{"formula": "trigonal silica(011̄1) on an indium oxide (100) substrate", "xc": "r2SCAN+rVV10", "shortest distance across [Å]": 1.58}